DFT results

crystal & space group & case & functional & remark & result & measured \\
\hline
C7H8O2Te & P-1 & - & rVV10 & - & electron band mass 2.17 m₀ & - \\
Li2PtAu5 & I4/mmm & - & r²SCAN & - & E$_f$ -0.38 eV per atom & - \\
Zn$_{0.25}$Mg$_{0.75}$S$_{0.4375}$Te$_{0.5625}$/Hg$_{0.125}$Zn$_{0.875}$Se$_{0.1875}$Te$_{0.8125}$ heterojunction, coherently strained to (001)-oriented ZnTe & - & - & HSE06+SOC & - & conduction band lineup (second layer measured from the first layer) -0.337 eV; valence band lineup (first layer measured from the second layer) -0.717 eV; calculated E$_g$(first layer) 2.54 eV; calculated E$_g$(second layer) 1.49 eV & - \\
Ca5LaPd6 & Cmmm & - & r²SCAN & - & Re(ε) at 633 nm -10; imaginary part of the dielectric function at 633 nm 11 & - \\
TiAlN$_2$ & P4/mmm, no. 123 & - & r²SCAN & - & incompressibility 279 GPa & - \\
AuPtPdHf & I$\bar{4}$m2, no. 119 & - & r²SCAN & - & Re(ε) at 633 nm 12; imaginary part of the dielectric function at 633 nm 29 & - \\
amorphous Ba-doped TeO$_2$ (10 cation % Ba) & - & - & r²SCAN+rVV10 & a learned potential made the glass & mass density ρ$_m$ 5.53 g/cm³ & - \\
ScFe6Ga6 & C2/m & Hg substituting for Ga (site 2 of 3), 1 in 12 & GGA-PBEsol & doubtful: it relaxed to a cell whose proportions differ from the given one's by over 8% & DOS within ~0.4 eV of E$_F$ 0.554 states/eV per atom; spin polarization ratio near the Fermi energy -23.20 %; M$_{tot}$ per cell 21.58 μB; maximum site-projected spin moment 1.971 μB & - \\
Sn$_2$Pd$_4$MgSr & R$\bar{3}$m, no. 166 & - & r²SCAN & - & E$_f$ -0.68 eV per atom & - \\
CuPrSb$_2$ & P4/nmm, no. 129 & - & r²SCAN & - & unscreened Drude plasma energy 4.83 eV; lowest principal unscreened plasma frequency 1.69 eV; lowest bulk plasmon energy 14.73 eV; solar absorptivity of the opaque material 46 %; visible light transmission (VLT) through a 10 nm film 28 %; hyperbolic spectral bandwidth Δ(ħω) 0.32 eV & - \\
SrRb$_2$CsBr$_5$ & Immm, no. 71 & - & r²SCAN+rVV10 & - & modulus of the rubidium nuclear quadrupole coupling e²Qq/h 9.18 MHz; position of the highest-frequency peak in the rubidium NQR spectrum 4.65 MHz; main component V$_{zz}$ of the EFG tensor at Sr 1.69 ×10²¹ V/m²; Sr quadrupolar asymmetry parameter η$_Q$ 0.31; modulus of the strontium nuclear quadrupole coupling e²Qq/h 12.5 MHz; position of the highest-frequency peak in the strontium NQR spectrum 2.07 MHz & - \\
Sn$_4$Pb$_2$CaBa$_2$ & C2/m, no. 12 & - & r²SCAN+rVV10 & - & V/N 34.3 Å^3/atom & - \\
Au$_4$Mg$_4$Ba$_5$ & I4/m, no. 87 & - & r²SCAN & - & plasma frequency 2.94 eV; RMS Fermi velocity 3.75 ×10⁵ m/s; resistivity–mean free path product (ρλ) 22.8 ×10⁻¹⁶ Ω m²; lowest free-carrier plasma energy 2.57 eV; plasma frequency along the direction where it is highest 3.55 eV; product of resistivity and electron mean free path along the most favourable axis 16.7 ×10⁻¹⁶ Ω m² & - \\
CoNbTe2 & Cmce & - & r²SCAN+rVV10 & - & Co 3d projected DOS at the Fermi level (states/eV per Co atom) 0.83; Nb 4d projected DOS at the Fermi level (states/eV per Nb atom) 0.83; Te 5s projected DOS at the Fermi level (states/eV per Te atom) 0.008; Te 5p projected DOS at the Fermi level (states/eV per Te atom) 0.20 & - \\
Au$_5$Nb & Cmmm, no. 65 & under uniaxial strain of -2.4% in the [001] direction & GGA-PBEsol & - & DOS within ~0.2 eV of E$_F$ 0.840 states/eV per atom; elastic strain energy 1.530 meV per atom; longitudinal stress in uniaxial tension (+) or compression (−) -1.295 GPa & - \\
SiO2 & Ibam & (010) surface, ending in O over Si, from the bulk band edges & HSE & - & surface ionization energy 10.36 eV & SiO2 (amorphous): surface ionisation energy 9.4 eV \\